{"compound": "Hg3SeTe5Zn3", "space_group": "P3m1, trigonal", "method": "PET-OMat-S (machine-learned potential)", "cell volume [Å³]": 385.7, "number of formula units Z": 1, "volume per atom [Å³]": 32.15}
{"compound": "SiSe", "space_group": "Cmcm", "method": "r2SCAN+rVV10", "conventional cell volume [Å³]": 196.4, "number of formula units Z": 4}
{"compound": "PdSi", "space_group": "P4/nmm", "method": "r2SCAN meta-GGA", "unit cell volume (4 atoms) [Å³]": 56.80, "volume per atom [Å³]": 14.20}
{"compound": "LiNO3", "space_group": "R32", "method": "MS-B86bl", "unit cell volume (hexagonal axes, Z = 3) [Å³]": 165.0}
{"compound": "I-Cu2S4W", "space_group": "I-42m, tetragonal", "method": "HSEsol", "unit cell volume [Å³]": 287.0, "number of atoms in the cell": 14, "volume per atom [Å³]": 20.50}
{"compound": "NiPtSb4", "space_group": "P2/m, monoclinic", "method": "r2SCAN+rVV10", "cell volume V (6 atoms) [Å³]": 133.5}
{"compound": "Cu7Rh", "space_group": "Fm-3m, cubic", "method": "r2SCAN meta-GGA", "volume of the conventional unit cell (32 atoms) [Å³]": 378.2}
{"compound": "B2CaLaN2", "space_group": "Amm2, orthorhombic", "method": "r2SCAN meta-GGA", "conventional cell volume [Å³]": 163.1, "number of atoms in the cell": 12}
{"compound": "TiNb2O4", "space_group": "P1", "method": "r2SCAN+U", "unit cell volume [Å³]": 742.1, "number of atoms in the cell": 63}
{"compound": "InIrO4", "space_group": "P21/c, monoclinic", "method": "r2SCAN meta-GGA", "conventional cell volume (Z = 2) [Å³]": 141.0, "volume per atom [Å³]": 11.75}
{"compound": "AgAuO4Y2", "space_group": "P-6m2, hexagonal", "method": "DFT (PBEsol)", "unit cell volume [Å³]": 129.3, "number of formula units Z": 1, "volume per atom [Å³]": 16.16}
{"compound": "cooperite (PtS)", "method": "r2SCAN meta-GGA", "unit cell volume [Å³]": 74.70, "number of atoms in the cell": 4}
{"compound": "BaSi2", "space_group": "P6/mmm, hexagonal", "method": "DFT (PBEsol)", "volume of the conventional unit cell (Z = 1) [Å³]": 73.06, "volume per atom [Å³]": 24.35}
{"compound": "InZnZr2", "space_group": "P4/mmm, tetragonal", "method": "HSE06 hybrid DFT", "volume of the conventional unit cell (4 atoms) [Å³]": 80.51}
{"compound": "Ca3OZn", "space_group": "Pm-3m, cubic", "method": "DFT (PBEsol)", "unit cell volume (Z = 1) [Å³]": 108.2}
{"compound": "CGeSi2", "space_group": "P-4m2, tetragonal", "method": "GFN1-xTB (tight binding)", "cell volume V (4 atoms) [Å³]": 65.24}
{"compound": "CN5Zr6", "space_group": "C2/m, monoclinic", "method": "PET-MAD-S 1.6 (machine-learned potential)", "cell volume V (24 atoms) [Å³]": 295.4}
{"compound": "AlMnSi", "space_group": "P4/nmm, tetragonal", "method": "HSE06 hybrid DFT", "remark": "doubtful", "unit cell volume [Å³]": 91.71, "number of atoms in the cell": 6}
{"compound": "CoLa2NiO6", "space_group": "R-3, rhombohedral", "method": "MACE-MPA-0 (machine-learned potential)", "cell volume (hexagonal axes, 30 atoms) [Å³]": 357.0}
{"compound": "TaPt3", "space_group": "Pmmn", "method": "DFT (PBEsol)", "volume of the conventional unit cell (8 atoms) [Å³]": 123.0}
{"compound": "ordered Sn0.3Ge0.1Si0.6", "space_group": "R3m, rhombohedral", "method": "DFT (PBE)", "conventional cell volume (hexagonal axes, 30 atoms) [Å³]": 764.5}
{"compound": "LaO3Os", "space_group": "Pnma, orthorhombic", "method": "r2SCAN meta-GGA", "unit cell volume (20 atoms) [Å³]": 252.8}
{"compound": "Ag2HfSO6", "space_group": "Fm-3m", "method": "r2SCAN meta-GGA", "unit cell volume (40 atoms) [Å³]": 418.0, "volume per atom [Å³]": 10.45}
{"compound": "Ta2W5", "space_group": "R-3m, rhombohedral", "method": "EAM (force field)", "unit cell volume (hexagonal axes) [Å³]": 343.8, "number of atoms in the cell": 21}
{"compound": "As4Hg2SiSn", "space_group": "Fmm2, orthorhombic", "method": "DFT (PBEsol)", "unit cell volume (32 atoms) [Å³]": 835.3}
{"compound": "TaWGeSi3", "space_group": "P4mm", "method": "HSE06 hybrid DFT", "unit cell volume [Å³]": 85.82, "number of atoms in the cell": 6}
{"compound": "GePt2SiTi2", "space_group": "R3m, rhombohedral", "method": "PET-OMAD-S (machine-learned potential)", "unit cell volume (hexagonal axes, 18 atoms) [Å³]": 304.7}
{"compound": "C2Hf4PZn", "space_group": "P-6m2, hexagonal", "method": "MACE-MPA-0 (machine-learned potential)", "cell volume [Å³]": 126.4, "number of atoms in the cell": 8}
{"compound": "SrZn5", "space_group": "P6/mmm, hexagonal", "method": "DFT (PBEsol)", "volume of the unit cell [Å³]": 106.5, "number of formula units Z": 1}
{"compound": "Rb2Se4Sn2Sr", "space_group": "C2/m, monoclinic", "method": "HSE06 hybrid DFT", "unit cell volume [Å³]": 608.9, "number of formula units Z": 2}
{"compound": "As4Nb3P4Ta", "space_group": "P1, triclinic", "method": "r2SCAN meta-GGA", "conventional cell volume [Å³]": 206.4, "number of atoms in the cell": 12}
{"compound": "In2GaAlAs4", "space_group": "Cm", "method": "DFT (PBE)", "unit cell volume [Å³]": 423.1, "number of formula units Z": 2, "volume per atom [Å³]": 26.44}